Calculated properties

skutterudite LaRu4As12 by r2SCAN meta-GGA => total magnetic moment 0.00 μB/formula unit